Crystal; Symmetry; Functional; Result; measured
KTlAl2Br8; No. 148; r²SCAN+rVV10; "energy above hull 16 meV/atom; cohesive energy 3.26 eV/atom; density 3.91 g/cm³; formation energy with spin-orbit coupling -1.355 eV/atom"; -
LaAuSnTe3; No. 63; r²SCAN+rVV10; "energy above hull 104 meV/atom; cohesive energy 3.99 eV/atom; density 7.55 g/cm³; formation energy with spin-orbit coupling -0.806 eV/atom"; -
Na2V3O5(PO4)2; Pccn; r²SCAN+U; "energy above hull 0.0 meV/atom; density 3.06 g/cm³"; -
vanadyl arsenate; No. 14; r²SCAN+rVV10; "energy above hull 0.0 meV/atom; cohesive energy 5.08 eV/atom; density 4.16 g/cm³"; -
NaMgAs; No. 129; r²SCAN; "energy above hull 0.0 meV/atom; cohesive energy 2.68 eV/atom; density 2.96 g/cm³"; -
(NH4)2(N2H6)(SO4)2; No. 2; r²SCAN+rVV10; "energy above hull 45 meV/atom; cohesive energy 3.77 eV/atom; density 1.98 g/cm³"; -
potassium calcium fluoride; No. 62; r²SCAN; "energy above hull 1 meV/atom; cohesive energy 4.83 eV/atom; density 2.73 g/cm³"; KCaF3 (Pnma): density 2.67 g/cm³ (single crystal, laser host, lightly Yb-doped)
C8H6Br2CdN4; No. 63; r²SCAN+rVV10; "energy above hull 310 meV/atom; cohesive energy 4.75 eV/atom; density 2.64 g/cm³"; -